crystal; symmetry; system; method; plasma frequency of the Drude term [eV]
TbGa; Cmcm; -; r2SCAN, from the optical spectrum; 3.12
Ca3La2C10; Immm; -; r2SCAN, from the optical spectrum; 3.77
CoPt2Al4; R-3m; wavelength: 633, thickness: 10; PBEsol, from the optical spectrum; 4.44